Calculations on Sc₈GeSe₄S₃ (R-3m, #166) with r²SCAN yield a real part of the dielectric function at 633 nm of 0.54 and an ε2 at 633 nm of 6.0. Calculations on BaSr3Ca2Mo2O12 (R3m) with r2SCAN shifted to the HSE06 gap yield a n∞ of 2.11, an electronic dielectric constant of 4.44, a n at 589 nm of 2.19, a birefringence in the long-wavelength limit of 0.006, a birefringence at 589 nm of 0.008 and a constringence of 18.